First-principles data

Compound	Space group	Functional	Result
IrO2	#166	r2SCAN+D3(BJ)	unit cell volume (hexagonal axes, 9 atoms) 106.4 Å³
BeF5Li3	#113	r2SCAN	unit cell volume 165.2 Å³; number of atoms in the cell 18